| compound | space group | case | theory | result |
|---|---|---|---|---|
| Cu4Zn2Si2TeSe7 | P1 | close pair | HSE06 | lattice constant a 9.501 Å; lattice constant b 9.510 Å; lattice constant c 10.23 Å; shortest distance between the two Te atoms 3.858 Å |
| ScZrC2 | R-3m | - | r²SCAN | computed band gap 0.00 eV |
| C15 CaRh2 | - | - | r²SCAN | interband ε2 (3 eV) 10; interband ε2 (5 eV) 5.1 |
| SbSeI | P63mc | - | LDA | hole mass (harmonic mean over directions) 1.035 m_e |